DFT results

- MgAg<sub>2</sub>ZnGa in P3m1: r2SCAN width of the hyperbolic frequency range 0.00 eV, mean interband ε″ (800–2500 nm) 13
- LaY<sub>4</sub>Ag<sub>5</sub> in P4/mmm: r2SCAN width of the hyperbolic frequency range 0.00 eV, mean interband ε″ (800–2500 nm) 29